Computed values

CaLuCuSe3 in Cmcm, No. 63 / DFT (r2SCAN) / average electron effective mass 0.64 m_0
KNa2POS3 in Cm, No. 8 / DFT (r2SCAN) / average electron effective mass 1.60 m_0
SiIBr2 in C2/m / HSE06+D3 / average electron effective mass 0.89 m_0
Ra2SH2 in I4/mmm, No. 139 / LAK / average electron effective mass 0.39 m_0
CsRbTe in P4/nmm, No. 129 / DFT (PBEsol) / average electron effective mass 0.31 m_0
NaBaZrF7 in Pnma / DFT (r2SCAN) / average electron effective mass 16.00 m_0
K2NaAg3C6 in C2/m / hybrid DFT (HSE06) / average electron effective mass 0.51 m_0
Pb2UO5 in C2/c / DFT (r2SCAN) / average electron effective mass 35.00 m_0
SrPbSiS4 in P21/m, No. 11 / r²SCAN+rVV10 / average electron effective mass 0.50 m_0
Ca4BiNTe in Cmcm, No. 63 / r²SCAN+rVV10 / average electron effective mass 0.33 m_0
InGa4P2As3 in Imm2, No. 44, [010] axis strained uniaxially by -1% / DFT (r2SCAN) / average electron effective mass 0.07 m_0
Y3AgO6 in P-1, No. 2 / DFT (r2SCAN) / average electron effective mass 1.90 m_0
C9H24Cl2N2O in P-1, No. 2 / r²SCAN+rVV10 / average electron effective mass 1.60 m_0
C4H3N3 in Pc, No. 7, +4.5% strain along [001], no Poisson relaxation / N12 (remark: doubtful) / average electron effective mass 4.47 m_0
CsAg3Cl4 in Cmmm, No. 65 / r²SCAN+rVV10 / average electron effective mass 0.39 m_0
Ba2GaO3Br in P4/nmm, No. 129, under an applied pressure of 9 GPa / DFT (PBEsol) / average electron effective mass 0.38 m_0
Ba2InAlO5 in Imma, No. 74 / DFT (r2SCAN) / average electron effective mass 0.31 m_0
KLaTi2O6 in Amm2 / DFT-LDA / average electron effective mass 0.56 m_0
CdPbTeO6 in P312, No. 149 / LAK / average electron effective mass 0.22 m_0
SnGeSeTe in Pmn21, No. 31 / TASK / average electron effective mass 0.28 m_0
CuNbO3F in P-1, No. 2 / DFT (r2SCAN) / average electron effective mass 16.00 m_0
BaHCl3 in P21/c / r²SCAN+rVV10 / average electron effective mass 0.53 m_0
RbCaSbCl6 in P312, No. 149 / r²SCAN+rVV10 / average electron effective mass 1.30 m_0
Al2SSe2 in Cc, No. 9, [001] axis strained uniaxially by +1% / DFT (r2SCAN) / average electron effective mass 0.27 m_0